We ran optPBE-vdW on AgCuHgGeTe4 (space group I-4) (+1.6% uniaxial strain along [110], other dimensions held) and found that its ΔE vs. the undeformed cell is 1.446 meV/atom and its tension-positive uniaxial stress is 0.969 GPa.
When AgBC4N4 (space group P-43m) (+2.25% uniaxial strain along [111]) is calculated with r2SCAN meta-GGA, the ΔE vs. the undeformed cell is 0.408 meV/atom and the tension-positive uniaxial stress is 0.310 GPa.
When wurtzite indium monoarsenide (-4.5% equibiaxial strain in (0001)) is calculated with DFT-LDA, the ΔE vs. the undeformed cell is 47.52 meV/atom and the mean in-plane stress (negative in compression) is -6.494 GPa.
We ran r2SCAN meta-GGA on cesium lanthanum tin oxide (CsLaSn<sub>2</sub>O<sub>6</sub>) (space group P4/mmm, no. 123) (uniaxial strain ε = -1.5% along [001]) and found that its ΔE vs. the undeformed cell is 2.971 meV/atom and its tension-positive uniaxial stress is -4.298 GPa.